1. ordered Hf0.25Zr0.75N (space group R-3m, rhombohedral): r²SCAN mean Bader basin volume V_Bader of Hf 11.0 Å3, mean Bader basin volume V_Bader of Zr 11.5 Å3, mean Bader basin volume V_Bader of N 12.5 Å3
2. A15 Mo3Sn (space group Pm-3n): PET-OMat-S (machine-learned potential) heat of formation 0.07 eV/atom
3. CuIn3P2S2 (space group Fmm2): r²SCAN crystal density 4.71 g/cm³, formation energy ΔEcp relative to the most competing phases 18 meV atom⁻¹, E_coh per atom 3.46 eV/atom
4. ZnIr3 (space group P4/mmm, tetragonal): GGA-PBEsol incompressibility 284 GPa
5. Ir2SrAs2 (space group I4/mmm, tetragonal): HSE06 mean density of states in a window of roughly ±0.2 eV centred on EF 0.342 states/eV per atom
6. MnTa3B7 (space group Cmcm, orthorhombic): r²SCAN Im ε_inter at ħω = 0.5 eV 87, Im ε_inter at ħω = 0.75 eV 75, Im ε_inter at ħω = 1 eV 64, Im ε_inter at ħω = 1.25 eV 46, Im ε_inter at ħω = 1.5 eV 36, Im ε_inter at ħω = 2 eV 24
7. zinc-blende ZnSe (space group F-43m, cubic), Mo substituting for Zn: DD-RSH-CAM E(1+/2+) - E_VBM 0.97 eV, E_CBM - E(1+/2+) 2.09 eV
8. TlAlS2O8 (space group P-3m1, trigonal): r²SCAN theoretical lowest direct bandgap including spin-orbit interaction 5.28 eV
9. AuIrS4 (space group P2/m): r²SCAN density-of-states mass of conduction electrons 2.0 mₑ, effective density of states in the conduction band at 300 K 7.3e+19 per cm³, energy distance from the lowest conduction band to the next 1.00 eV, valence-band hole effective mass 0.78 mₑ, valence-band density-of-states effective mass 0.89 mₑ, Nv at 300 K 2.1e+19 per cm³
10. C18H28FeN14O2Se2 (space group P-1, triclinic): r²SCAN+rVV10 band-gap shift per unit pressure -31.4 meV/GPa, theoretical band gap volume deformation potential 0.54 eV, theoretical volume deformation potential of the minimum direct band gap 0.55 eV, inverse volume compressibility 17.3 GPa
11. Sc6AsSe3 (space group P21/m): r²SCAN Drude plasma frequency 1.54 eV, Fermi-surface rms average of vF 2.02 ×10⁵ m/s, ρ0 × λ 45.1 ×10⁻¹⁶ Ω m², min. plasma freq. 1.32 eV, maximum plasma energy ħω_p 1.73 eV, resistivity–mean free path product along the best axis 36.2 ×10⁻¹⁶ Ω m²
12. rhombohedral diyttrium carbide (10-14)/hexagonal silicon nitride (10-10) Schottky contact: r²SCAN+rVV10 with HSE06 band edges (remark: this method failed a lab check: a barrier's change between two metals on one substrate) Schottky barrier height for electrons 3.28 eV, Schottky barrier height for holes 2.51 eV
13. CrGaS3 (space group Pnma, orthorhombic): r²SCAN root-mean-square displacement of gallium atoms along a at 298 K 0.107 Å, u_rms(Ga) along b at 298 K 0.088 Å, u_rms,∥c(Ga, 298 K) 0.101 Å, root-mean-square displacement of chromium atoms along a at 298 K 0.090 Å, u_rms(Cr) along b at 298 K 0.077 Å, u_rms,∥c(Cr, 298 K) 0.085 Å
14. ordered Cs0.75Na0.25Pb (space group Cmcm, orthorhombic): r²SCAN B/G ratio 1.96, longitudinal elastic wave velocity (vl) 1.84 km s⁻¹, sound velocity vT (shear mode) 1.01 km s⁻¹, average speed of sound 1.13 km s⁻¹, θD 94 K, κ_min 0.17 W/m-K
15. As4N6O (space group Pnnm, orthorhombic), using the P4N6O cell parameters: r²SCAN+D4 average electron effective mass 0.61 mₑ
16. InMgSc2N (space group P4/mmm, tetragonal): r²SCAN mean Bader basin volume V_Bader of Sc 11.7 Å3, mean Bader basin volume V_Bader of Mg 5.9 Å3, mean Bader basin volume V_Bader of In 40.4 Å3, mean Bader basin volume V_Bader of N 16.5 Å3
17. W6Nb5Ta (space group Immm, orthorhombic): r²SCAN hyperbolic bandwidth 0.00 eV, mean imaginary dielectric constant ε₂ due to interband transitions at wavelengths of 800 to 2500 nm 25
18. Pt2PdRh (space group R-3m, rhombohedral): r²SCAN maximum ρλ over the transport axes 8.85 ×10⁻¹⁶ Ω m², degree of spin polarization of the current -7 %
19. Pm-3m NdZn(110) on Pbcn CaB2O4(001): r²SCAN+rVV10 (remark: this method failed a lab check: work of separation) work of separation per unit area 0.61 J/m2
20. monoclinic TiLi2O3: r²SCAN root-mean-square displacement of lithium atoms along a at 298 K 0.122 Å, u_rms(Li) along b at 298 K 0.128 Å, u_rms,∥c(Li, 298 K) 0.117 Å, root-mean-square displacement of titanium atoms along a at 298 K 0.072 Å, u_rms(Ti) along b at 298 K 0.074 Å, u_rms,∥c(Ti, 298 K) 0.091 Å
21. tetragonal niobium arsenide (001)/cubic iridium(100) stack: r²SCAN+rVV10 closest atomic contact across the interface 2.45 Å
22. MnZnTb2O6 (space group P2_1/c, monoclinic): r²SCAN+U (remark: 4f levels left out) energy above the ground-state hull 0.0 meV atom⁻¹, crystal density 8.03 g/cm³, total magnetization excluding 4f moments 3 μB per formula unit
23. tetragonal AlInP2(100) [zincblende (110)]/orthorhombic lead zirconate (001) stack: r²SCAN+rVV10 work of separation per unit area 1.25 J/m2, closest atomic contact across the interface 1.75 Å, interface dipole (ID) 2.51 eV
24. Hf4InSn (space group Cmmm): r²SCAN number of electrons per f.u. not assigned to any atom 0.27
25. K2CuTaSe4 (space group Fddd): r²SCAN+rVV10 and r²SCAN αe 3.48, polaron binding energy E_pol (electron) 59 meV, hole Fröhlich coupling constant 3.66, Eb (hole polaron) 63 meV, h⁺ polaron eff. mass 4.8 mₑ
26. tetragonal hafnium oxide (100)/hexagonal aluminum nitride (11-20) stack: r²SCAN+rVV10 work of separation per unit area 2.14 J/m2, closest atomic contact across the interface 1.79 Å, interface dipole (ID) -1.62 eV
27. GeSe3 (space group C2/m): r²SCAN+rVV10 magnetic moment per atom 0.00 Bohr magnetons per atom
28. KRbCs4Sb2 (space group P-6m2, hexagonal): r²SCAN+rVV10 shifted to the HSE06 gap no(589 nm) 2.21, refractive index for 589 nm light polarised parallel to the c-axis 2.89
29. Na6S2Se (space group I4/mmm, tetragonal): GGA-PBEsol crystal density 2.166 g/cm³, average nearest-neighbour interatomic distance 2.844 Å, a-axis lattice constant 4.663 Å, unit-cell parameter c 19.82 Å, average distance from the Na site to the atoms in its nearest-neighbour shell 3.084 Å
30. Fe8Ti3Sc (space group R3m, rhombohedral): r²SCAN heat of formation -0.22 eV/atom
31. Hf2ULi2S6 (space group C2/m, monoclinic): r²SCAN heat of formation -1.73 eV/atom
32. TlScZr2Se6 (space group P-31m), (0001) surface: r²SCAN surface energy per unit area 0.09 J/m2